formula & symmetry & case & functional & remark & result \\
\hline
BiScTe$_{3}$ & R3m, no. 160 & - & r2SCAN+rVV10 & - & stiffness matrix element C$_{11}$ 72.2 GPa; stiffness matrix element C$_{12}$ 20.0 GPa; stiffness matrix element C$_{13}$ 16.2 GPa; stiffness matrix element C$_{33}$ 43.2 GPa; stiffness matrix element C$_{44}$ 18.7 GPa; stiffness matrix element C$_{14}$ -7.4 GPa \\
InGeSe & R$\bar{3}$m, no. 166 & S-for-Se substitution, under the most favorable growth conditions for the defect & r2SCAN+rVV10 with HSE06 band edges & - & E$_{form}$ at the VBM (q = 0) 0.07 eV \\
NaBaScSi2O7 & P21/m & - & r2SCAN meta-GGA & - & average Na Bader charge 0.90 e; average Ba Bader charge 1.63 e; average Sc Bader charge 2.17 e; average Si Bader charge 3.31 e; average O Bader charge -1.62 e \\
AgTaF$_{6}$ & P$\bar{3}$1c, no. 163 & - & r2SCAN meta-GGA & - & bandgap pressure coefficient α$_{P}$ -115 meV/GPa; computed slope of E$_{g}$ versus the natural logarithm of volume 1.06 eV; computed a$_{V}$ (lowest direct gap) 1.01 eV; bulk modulus 9.2 GPa \\
Na$_{4}$CeIn$_{3}$S$_{8}$ & R$\bar{3}$m, no. 166 & - & r2SCAN meta-GGA & - & number of electrons in occupied 5d states per Ce atom 1.7; number of electrons in occupied 5s states per In atom 0.9; band center ε_5s − E$_{F}$ of occupied In states -7.38 eV; number of electrons in occupied 5p states per In atom 1.5 \\
La3InSn3 & C2/m & - & r2SCAN meta-GGA & metallic, and in good metals electrons carry most of the heat & bulk-to-shear modulus ratio 2.04; longitudinal wave speed c$_{L}$ 3.73 km/s; S-wave velocity V$_{S}$ 2.03 km/s; average speed of sound 2.26 km/s; Debye characteristic temperature 215 K; minimum phonon thermal conductivity 0.44 W/m-K \\
Cu$_{2}$B$_{2}$SeS$_{3}$ & C2, no. 5 & N-for-Se substitution & HSE06 hybrid DFT & - & (0/1-) defect level above the top of the valence band 0.09 eV; (0/1-) defect level below the bottom of the conduction band 2.48 eV \\
BaSiAs$_{2}$ & I$\bar{4}$2d, no. 122 & - & r2SCAN+rVV10 and r2SCAN & signs depend on the cell's orientation & e$_{14}$ component of the piezoelectric stress tensor 0.14 C/m2; e$_{36}$ component of the piezoelectric stress tensor 0.65 C/m2 \\